Computed values

Within GGA-PBEsol, hexagonal MoGe in P-6m2 (remark: without LO-TO splitting) is found to have a highest optical phonon frequency at Γ of 307 1/cm.
Within GGA-PBEsol, antiperovskite Sm<sub>3</sub>AlC is found to have a f → unoccupied band transition energy within Hubbard-I of 5.0 eV.